Simulation summary

| formula | space group | functional | remark | result |
|---|---|---|---|---|
| silicon ditelluride | Ibam | HSE06+D3 | - | volume of the conventional unit cell 437.5 Å³; number of formula units Z 4 |
| NbFe4Co | F-43m | r2SCAN | doubtful | volume of the conventional unit cell (24 atoms) 302.2 Å³; volume per atom 12.59 Å³ |
| GeMo2Ni3 | P63/mmc | PBEsol | - | volume of the conventional unit cell (12 atoms) 146.9 Å³; volume per atom 12.24 Å³ |
| polar orthorhombic zirconia | - | r2SCAN | - | unit cell volume (12 atoms) 136.7 Å³ |
| GeLa2Ni3PtSi3 | P-4m2 | HISS | - | unit cell volume (10 atoms) 165.5 Å³; volume per atom 16.55 Å³ |
| CdCl3FRb2 | Immm | r2SCAN | - | unit-cell volume 386.4 Å³; number of formula units Z 2 |
| S5SeZn6 | P3m1 | PET-MAD-S 1.6 (machine-learned potential) | - | cell volume (12 atoms) 241.1 Å³; volume per atom 20.09 Å³ |
| CsCl-type AgLa | Pm-3m | HSE06 | - | unit-cell volume 56.71 Å³; number of atoms in the cell 2 |
| CuPb4Pd3Zr4 | P-43m | r2SCAN | - | cell volume 263.0 Å³; number of atoms in the cell 12 |
| GeHfNb3Si3 | Pm | PBE | - | volume of the conventional unit cell (8 atoms) 130.0 Å³ |
| SrNiSi | P4/nmm | MACE-MPA-0 (machine-learned potential) | - | unit-cell volume 137.0 Å³; number of atoms in the cell 6 |
| LaNiO3 | R-3c | PBE | - | unit cell volume (hexagonal axes, Z = 6) 344.4 Å³ |
| C2Ga2Mo3Ti | P3m1 | PET-MAD-S 1.6 (machine-learned potential) | - | volume of the conventional unit cell (8 atoms) 106.5 Å³; volume per atom 13.31 Å³ |
| BiIn3Se6 | P21/m | PBEsol | - | volume of the unit cell (20 atoms) 530.6 Å³ |
| Heusler Ni2MnSn | Fm-3m | PBEsol | - | volume of the unit cell 211.7 Å³; number of atoms in the cell 16 |
| Se3TaTeW | P3m1 | rVV10 | - | cell volume 140.6 Å³; number of formula units Z 1; volume per atom 23.43 Å³ |
| Cd6S5Se | R3m | PET-OMAD-S (machine-learned potential) | - | unit cell volume (hexagonal axes) 910.2 Å³; number of atoms in the cell 36; volume per atom 25.28 Å³ |
| KSrRhF6 | P312 | LDA | - | volume of the unit cell (9 atoms) 140.2 Å³ |
| CaLaPd | I4mm | PBEsol | - | unit cell volume (6 atoms) 169.6 Å³; volume per atom 28.27 Å³ |
| ordered Ge0.75Si0.25O2 | Immm | PBE | - | unit cell volume 223.4 Å³; number of atoms in the cell 24; volume per atom 9.308 Å³ |
| Ag2AsCuO4 | P1 | r2SCAN | - | unit cell volume (8 atoms) 107.8 Å³ |
| IrMn4V5 | P4/mmm | r2SCAN | - | cell volume 134.5 Å³; number of atoms in the cell 10 |
| Y3Ru2Zn4 | C2/m | PET-OMat-S (machine-learned potential) | - | volume of the conventional unit cell 355.6 Å³; number of formula units Z 2 |
| SnCd5SeTe5 | Cm | r2SCAN | - | volume of the unit cell 669.1 Å³; number of atoms in the cell 24; volume per atom 27.88 Å³ |
| MnPt12In3 | Im-3m | r2SCAN | - | volume of the conventional unit cell (Z = 2) 508.5 Å³; volume per atom 15.89 Å³ |
| Ag2HgS2Se2Si | C2 | r2SCAN | - | unit cell volume 381.9 Å³; number of atoms in the cell 16 |
| CClY | C2/m | PBE | - | volume of the conventional unit cell 264.7 Å³; number of atoms in the cell 12; volume per atom 22.06 Å³ |
| Al4CoCu3 | P3m1 | EAM (force field) | doubtful: it relaxed to a cell whose proportions differ from the given one's by over 8% | cell volume V (Z = 1) 113.4 Å³ |
| Ge2Pt3 | P-3m1 | optB88-vdW | - | volume of the unit cell (Z = 1) 88.90 Å³; volume per atom 17.78 Å³ |
| AuInBi | P63mc | SevenNet-0 (machine-learned potential) | doubtful: it relaxed to a cell whose proportions differ from the given one's by over 8% | unit cell volume 164.3 Å³; number of formula units Z 2 |
| YIn2N3 | R3m | r2SCAN | - | volume of the unit cell (hexagonal axes) 279.0 Å³; number of formula units Z 3 |
| AlCTa3 | Pm-3m | SevenNet-l3i5 (machine-learned potential) | - | unit cell volume 77.39 Å³; number of formula units Z 1 |